Calculations on Ge50Te20Se30 glass with r2SCAN+rVV10 (remark: a learned potential made the glass) yield a phonon heat capacity Cv(500 K) in the harmonic approximation of 0.287 kJ/(kg K) and a phonon heat capacity Cv(600 K) in the harmonic approximation of 0.288 kJ/(kg K).
Calculations on W50Zr50 glass with r2SCAN (remark: a learned potential made the glass) yield a phonon heat capacity Cv(500 K) in the harmonic approximation of 0.179 kJ/(kg K) and a phonon heat capacity Cv(600 K) in the harmonic approximation of 0.180 kJ/(kg K).
Calculations on Co73Zr9Ge13B5 glass with r2SCAN (remark: a learned potential made the glass) yield a phonon heat capacity Cv(500 K) in the harmonic approximation of 0.394 kJ/(kg K) and a phonon heat capacity Cv(600 K) in the harmonic approximation of 0.398 kJ/(kg K).
Calculations on Si78N6H16 glass (density 2.285 g/cm³) with r2SCAN+rVV10 (remark: a learned potential made the glass) yield a phonon heat capacity Cv(100 K) in the harmonic approximation of 0.298 kJ/(kg K), a phonon heat capacity Cv(150 K) in the harmonic approximation of 0.468 kJ/(kg K), a phonon heat capacity Cv(200 K) in the harmonic approximation of 0.603 kJ/(kg K), a phonon heat capacity Cv(250 K) in the harmonic approximation of 0.702 kJ/(kg K), a phonon heat capacity Cv(300 K) in the harmonic approximation of 0.774 kJ/(kg K) and a phonon heat capacity Cv(400 K) in the harmonic approximation of 0.866 kJ/(kg K).
With r2SCAN+rVV10, we obtain for Hf0.44Zr0.35Y0.21O1.676N0.146 glass (remark: a learned potential made the glass) a phonon heat capacity Cv(100 K) in the harmonic approximation of 0.141 kJ/(kg K), a phonon heat capacity Cv(150 K) in the harmonic approximation of 0.214 kJ/(kg K), a phonon heat capacity Cv(200 K) in the harmonic approximation of 0.271 kJ/(kg K), a phonon heat capacity Cv(250 K) in the harmonic approximation of 0.312 kJ/(kg K), a phonon heat capacity Cv(300 K) in the harmonic approximation of 0.342 kJ/(kg K) and a phonon heat capacity Cv(400 K) in the harmonic approximation of 0.379 kJ/(kg K).
With r2SCAN+rVV10, we obtain for 40.8Al2O3·29.6MgO·29.6TiO2 glass (remark: a learned potential made the glass) a phonon heat capacity Cv(500 K) in the harmonic approximation of 0.967 kJ/(kg K) and a phonon heat capacity Cv(600 K) in the harmonic approximation of 1.01 kJ/(kg K).
Calculations on 66.7SiO2·20K2O·13.3Na2O glass with r2SCAN+rVV10 (remark: a learned potential made the glass) yield a phonon heat capacity Cv(500 K) in the harmonic approximation of 0.937 kJ/(kg K) and a phonon heat capacity Cv(600 K) in the harmonic approximation of 0.981 kJ/(kg K).
With r2SCAN+rVV10, we obtain for amorphous Sb5Se87Te8 (remark: a learned potential made the glass) a phonon heat capacity Cv(100 K) in the harmonic approximation of 0.220 kJ/(kg K), a phonon heat capacity Cv(150 K) in the harmonic approximation of 0.253 kJ/(kg K), a phonon heat capacity Cv(200 K) in the harmonic approximation of 0.269 kJ/(kg K), a phonon heat capacity Cv(250 K) in the harmonic approximation of 0.277 kJ/(kg K), a phonon heat capacity Cv(300 K) in the harmonic approximation of 0.282 kJ/(kg K) and a phonon heat capacity Cv(400 K) in the harmonic approximation of 0.286 kJ/(kg K).